BaMg2Bi2 in P-3m1 | DFT-PBEsol | harmonic average of the effective mass of holes over crystal directions: 0.113 mₑ
NaCuGe4Te5 in I-4 | DFT-r2SCAN | volume per atom: 26.8 Å³/atom